DFT results

With r2SCAN+U and HSE06, we obtain for åkermanite-type Ba2MnGe2O7 (remark: signs depend on the cell's orientation) a piezoelectric strain coefficient (d14) of 2.8 pC/N and a piezoelectric strain coefficient (d36) of -2.1 pC/N.

Calculations on In2SeS2 (I4_1md) with r2SCAN+rVV10 and r2SCAN (remark: signs depend on the cell's orientation) yield a piezoelectric strain coefficient (d15) of -11.5 pC/N, a piezoelectric strain coefficient (d31) of -4.7 pC/N and a piezoelectric strain coefficient (d33) of 6.9 pC/N.

Calculations on CrW2Se2S4 (R3m) with PBEsol+U (remark: signs depend on the cell's orientation) yield a piezoelectric strain coefficient (d11) of -6.3 pC/N, a piezoelectric strain coefficient (d12) of 4.8 pC/N, a piezoelectric strain coefficient (d13) of 2.3 pC/N, a piezoelectric strain coefficient (d15) of -0.4 pC/N, a piezoelectric strain coefficient (d24) of 0.7 pC/N and a piezoelectric strain coefficient (d26) of 5.8 pC/N.

Calculations on BaSiB2Se6 (P1) with r2SCAN meta-GGA (remark: signs depend on the cell's orientation) yield a piezoelectric strain coefficient (d31) of -1.7 pC/N, a piezoelectric strain coefficient (d32) of -0.3 pC/N, a piezoelectric strain coefficient (d33) of 7.2 pC/N, a piezoelectric strain coefficient (d34) of -4.8 pC/N, a piezoelectric strain coefficient (d35) of 8.0 pC/N and a piezoelectric strain coefficient (d36) of 8.3 pC/N.

With r2SCAN and HSE06, we obtain for MnGeN2 (Pna21) (remark: signs depend on the cell's orientation) a piezoelectric strain coefficient (d15) of -4.6 pC/N, a piezoelectric strain coefficient (d24) of -2.2 pC/N, a piezoelectric strain coefficient (d31) of -1.5 pC/N, a piezoelectric strain coefficient (d32) of -2.6 pC/N and a piezoelectric strain coefficient (d33) of 3.4 pC/N.

Calculations on AgGaSeS (Cc) with r2SCAN meta-GGA (remark: signs depend on the cell's orientation) yield a piezoelectric strain coefficient (d11) of -1.9 pC/N, a piezoelectric strain coefficient (d12) of 1.1 pC/N, a piezoelectric strain coefficient (d13) of -0.2 pC/N, a piezoelectric strain coefficient (d15) of -11.9 pC/N, a piezoelectric strain coefficient (d24) of 14.9 pC/N and a piezoelectric strain coefficient (d26) of 7.7 pC/N.

With r2SCAN+rVV10 and r2SCAN, we obtain for ZnGa2Te3Se (P1) (remark: signs depend on the cell's orientation) a piezoelectric strain coefficient (d31) of -0.1 pC/N, a piezoelectric strain coefficient (d32) of 1.1 pC/N, a piezoelectric strain coefficient (d33) of -1.0 pC/N, a piezoelectric strain coefficient (d34) of 0.6 pC/N, a piezoelectric strain coefficient (d35) of 0.1 pC/N and a piezoelectric strain coefficient (d36) of -1.9 pC/N.

Calculations on LiMoP2O7 (P2_1) with r2SCAN+U and HSE06 (remark: signs depend on the cell's orientation) yield a piezoelectric strain coefficient (d14) of -1.3 pC/N, a piezoelectric strain coefficient (d16) of -0.8 pC/N, a piezoelectric strain coefficient (d21) of 0.1 pC/N, a piezoelectric strain coefficient (d22) of -0.1 pC/N, a piezoelectric strain coefficient (d23) of -2.5 pC/N and a piezoelectric strain coefficient (d25) of -1.1 pC/N.

Calculations on AlSiP (R3m) with r2SCAN meta-GGA (remark: signs depend on the cell's orientation) yield a piezoelectric strain coefficient (d15) of 0.9 pC/N, a piezoelectric strain coefficient (d22) of 0.1 pC/N, a piezoelectric strain coefficient (d31) of 0.0 pC/N and a piezoelectric strain coefficient (d33) of 0.2 pC/N.

Calculations on InGeNbO6 (P4_2nm) with r2SCAN meta-GGA (remark: signs depend on the cell's orientation) yield a piezoelectric strain coefficient (d15) of 6.8 pC/N, a piezoelectric strain coefficient (d31) of 1.0 pC/N and a piezoelectric strain coefficient (d33) of 0.4 pC/N.

Calculations on MgZnSe2 (Cm) with r2SCAN+rVV10 and r2SCAN (remark: signs depend on the cell's orientation) yield a piezoelectric strain coefficient (d31) of 0.8 pC/N, a piezoelectric strain coefficient (d32) of -1.8 pC/N, a piezoelectric strain coefficient (d33) of 1.0 pC/N and a piezoelectric strain coefficient (d35) of -3.3 pC/N.

With r2SCAN meta-GGA, we obtain for LaSeF (P-6m2) (remark: signs depend on the cell's orientation) a piezoelectric strain coefficient (d22) of -10.4 pC/N.

With r2SCAN meta-GGA, we obtain for CsCa(CO3)F (P-62m) (remark: signs depend on the cell's orientation) a piezoelectric strain coefficient (d11) of 0.1 pC/N.

Calculations on Mg3HgTe4 (P-43m) with r2SCAN+rVV10 and r2SCAN (remark: signs depend on the cell's orientation) yield a piezoelectric strain coefficient (d14) of 7.2 pC/N.

Calculations on BaAl2SiS6 (P1) with r2SCAN meta-GGA (remark: signs depend on the cell's orientation) yield a piezoelectric strain coefficient (d31) of 0.8 pC/N, a piezoelectric strain coefficient (d32) of 0.5 pC/N, a piezoelectric strain coefficient (d33) of -5.8 pC/N, a piezoelectric strain coefficient (d34) of -11.5 pC/N, a piezoelectric strain coefficient (d35) of 6.5 pC/N and a piezoelectric strain coefficient (d36) of -5.4 pC/N.

With r2SCAN meta-GGA, we obtain for Ca3Ga3TaSi2O14 (P321) (remark: signs depend on the cell's orientation) a piezoelectric strain coefficient (d11) of -2.7 pC/N and a piezoelectric strain coefficient (d14) of -38.0 pC/N. In experiments on it, the piezoelectric coefficient d14 is 4.8 pC/N (langasite type, single crystal, 290 K).

With r2SCAN meta-GGA, we obtain for Rb2Ca2Si3O9 (Pc) (remark: signs depend on the cell's orientation) a piezoelectric strain coefficient (d31) of 1.9 pC/N, a piezoelectric strain coefficient (d32) of -2.8 pC/N, a piezoelectric strain coefficient (d33) of 0.6 pC/N and a piezoelectric strain coefficient (d35) of -3.6 pC/N.

Calculations on ZnSc2VO6 (P1) with r2SCAN+U and HSE06 (remark: signs depend on the cell's orientation) yield a piezoelectric strain coefficient (d31) of 0.5 pC/N, a piezoelectric strain coefficient (d32) of -5.3 pC/N, a piezoelectric strain coefficient (d33) of -11.6 pC/N, a piezoelectric strain coefficient (d34) of 9.3 pC/N, a piezoelectric strain coefficient (d35) of -10.2 pC/N and a piezoelectric strain coefficient (d36) of -2.6 pC/N.

Calculations on Sr3LaMn2W2O12 (P1) with r2SCAN+U and HSE06 (remark: signs depend on the cell's orientation) yield a piezoelectric strain coefficient (d11) of -0.5 pC/N, a piezoelectric strain coefficient (d12) of 0.9 pC/N, a piezoelectric strain coefficient (d13) of -0.2 pC/N, a piezoelectric strain coefficient (d14) of -1.5 pC/N, a piezoelectric strain coefficient (d15) of -0.9 pC/N and a piezoelectric strain coefficient (d16) of -3.7 pC/N.

With r2SCAN meta-GGA, we obtain for Ga7BN8 (Cm) (remark: signs depend on the cell's orientation) a piezoelectric strain coefficient (d11) of -1.9 pC/N, a piezoelectric strain coefficient (d12) of 0.9 pC/N, a piezoelectric strain coefficient (d13) of 1.0 pC/N, a piezoelectric strain coefficient (d15) of 0.1 pC/N, a piezoelectric strain coefficient (d24) of 3.1 pC/N and a piezoelectric strain coefficient (d26) of 0.7 pC/N.

With r2SCAN+rVV10 and r2SCAN, we obtain for Al2BiSb (I-42d) (remark: signs depend on the cell's orientation) a piezoelectric strain coefficient (d14) of 3.9 pC/N and a piezoelectric strain coefficient (d36) of 4.0 pC/N.

Calculations on KNaNbOF5 (Pna21) with r2SCAN meta-GGA (remark: signs depend on the cell's orientation) yield a piezoelectric strain coefficient (d15) of 9.0 pC/N, a piezoelectric strain coefficient (d24) of 3.0 pC/N, a piezoelectric strain coefficient (d31) of 4.7 pC/N, a piezoelectric strain coefficient (d32) of -2.5 pC/N and a piezoelectric strain coefficient (d33) of 1.2 pC/N.

Calculations on Mn3SiS2F6 (C2) with r2SCAN+U and HSE06 (remark: signs depend on the cell's orientation) yield a piezoelectric strain coefficient (d14) of 7.6 pC/N, a piezoelectric strain coefficient (d16) of -13.5 pC/N, a piezoelectric strain coefficient (d21) of -3.4 pC/N, a piezoelectric strain coefficient (d22) of 3.6 pC/N, a piezoelectric strain coefficient (d23) of -2.0 pC/N and a piezoelectric strain coefficient (d25) of 7.5 pC/N.

With r2SCAN+rVV10 and r2SCAN, we obtain for ZnInAlTe2Se2 (P1) (remark: signs depend on the cell's orientation) a piezoelectric strain coefficient (d21) of -0.3 pC/N, a piezoelectric strain coefficient (d22) of 0.5 pC/N, a piezoelectric strain coefficient (d23) of 0.2 pC/N, a piezoelectric strain coefficient (d24) of -0.5 pC/N, a piezoelectric strain coefficient (d25) of -4.4 pC/N and a piezoelectric strain coefficient (d26) of 0.7 pC/N.

Calculations on MnScInF6 (P312) with r2SCAN+U and HSE06 (remark: signs depend on the cell's orientation) yield a piezoelectric strain coefficient (d14) of 0.1 pC/N and a piezoelectric strain coefficient (d22) of 6.7 pC/N.

Calculations on AgAlGeSe4 (I-4) with r2SCAN+rVV10 and r2SCAN (remark: signs depend on the cell's orientation) yield a piezoelectric strain coefficient (d14) of 5.3 pC/N, a piezoelectric strain coefficient (d15) of -1.5 pC/N, a piezoelectric strain coefficient (d31) of -0.1 pC/N and a piezoelectric strain coefficient (d36) of 4.2 pC/N.

With r2SCAN+rVV10 and r2SCAN, we obtain for MgTe (R3m) (remark: signs depend on the cell's orientation) a piezoelectric strain coefficient (d15) of -8.7 pC/N, a piezoelectric strain coefficient (d22) of 1.1 pC/N, a piezoelectric strain coefficient (d31) of -3.2 pC/N and a piezoelectric strain coefficient (d33) of 6.4 pC/N.

Calculations on MgBeS2 (Cm) with r2SCAN meta-GGA (remark: signs depend on the cell's orientation) yield a piezoelectric strain coefficient (d11) of 2.7 pC/N, a piezoelectric strain coefficient (d12) of 0.3 pC/N, a piezoelectric strain coefficient (d13) of -2.4 pC/N, a piezoelectric strain coefficient (d15) of 0.5 pC/N, a piezoelectric strain coefficient (d24) of -7.5 pC/N and a piezoelectric strain coefficient (d26) of 2.9 pC/N.

Calculations on Sr3Co2NbO9 (C2) with r2SCAN+U and HSE06 (remark: signs depend on the cell's orientation) yield a piezoelectric strain coefficient (d14) of -57.6 pC/N, a piezoelectric strain coefficient (d16) of -81.6 pC/N, a piezoelectric strain coefficient (d21) of -0.1 pC/N, a piezoelectric strain coefficient (d22) of -2.2 pC/N, a piezoelectric strain coefficient (d23) of 0.3 pC/N and a piezoelectric strain coefficient (d25) of 3.0 pC/N.

Calculations on AgIn2SbTe2 (Cmc2_1) with r2SCAN+rVV10 and r2SCAN (remark: signs depend on the cell's orientation) yield a piezoelectric strain coefficient (d15) of -3.7 pC/N, a piezoelectric strain coefficient (d24) of 8.0 pC/N, a piezoelectric strain coefficient (d31) of -0.8 pC/N, a piezoelectric strain coefficient (d32) of -0.4 pC/N and a piezoelectric strain coefficient (d33) of -2.1 pC/N.

With r2SCAN meta-GGA, we obtain for ordered inverse spinel Zn2TiO4 (remark: signs depend on the cell's orientation) a piezoelectric strain coefficient (d14) of -0.3 pC/N.

With r2SCAN meta-GGA, we obtain for Sr3Sc4O9 (R3) (remark: signs depend on the cell's orientation) a piezoelectric strain coefficient (d11) of -0.6 pC/N, a piezoelectric strain coefficient (d14) of 5.2 pC/N, a piezoelectric strain coefficient (d15) of -3.4 pC/N, a piezoelectric strain coefficient (d22) of 0.2 pC/N, a piezoelectric strain coefficient (d31) of 2.2 pC/N and a piezoelectric strain coefficient (d33) of -13.2 pC/N.